{"formula": "MgAl2S4 on antimonene", "xc": "r2SCAN+rVV10 with HSE06 band edges", "barrier height for electrons going from the bottom layer to the top layer [eV]": 0.429}
{"formula": "isokite (CaFMgO4P)", "xc": "r²SCAN", "lowest Γ-point phonon frequency excluding acoustic modes (imaginary reported as negative) [cm^-1]": 36.88, "⟨ε_∞⟩": 2.623, "orientationally averaged refractive index in the long-wavelength limit": 1.619, "experiment": "refractive index 1.594 (isokite, at 589 nm, monoclinic)"}
{"formula": "tetragonal B4Ba4Be4Cl2IKNb2O18", "sg": "P42nm", "xc": "r²SCAN", "modulus of elasticity in shear [GPa]": 32.5, "E-modulus [GPa]": 83.1}
{"formula": "trigonal Mg3TiZn8", "sg": "P3m1", "xc": "r²SCAN", "formation energy per atom [eV atom⁻¹]": -0.16}